formula & symmetry & method & result \\
\hline
lanthanum yttrium selenide LaYSe$_{4}$ & P4mm, no. 99 & optB86b-vdW & unit cell volume 144.4 Å³; number of atoms in the cell 6 \\
calcium cadmium arsenide Ca$_{2}$CdAs$_{2}$ & Cmc2$_{1}$, no. 36 & HSE06+D3 & cell volume V 475.2 Å³; number of formula units Z 4 \\
potassium thallium oxide KTlO$_{2}$ & R$\bar{3}$m, no. 166 & r2SCAN meta-GGA & unit cell volume (hexagonal axes) 188.5 Å³; number of formula units Z 3 \\
BaAg2O4 & Fmmm & r2SCAN meta-GGA & unit-cell volume (Z = 4) 483.6 Å³; volume per atom 17.27 Å³ \\